Simulation summary

| compound | space group | system | theory | ZPL energy for electron capture by the +1 charge state [eV] | Franck–Condon relaxation energy on electron trapping by the +1 charge state [eV] | average phonon energy for electron capture in charge state +1 [meV] | classical electron capture barrier for charge state +1 [eV] |
|---|---|---|---|---|---|---|---|
| Pb2ZrTiO6 | R3m | Cr on Pb's site, site 3a at 0 0 0 | HSE06 hybrid DFT | 2.01 | 1.91 | 44 | 0.00 |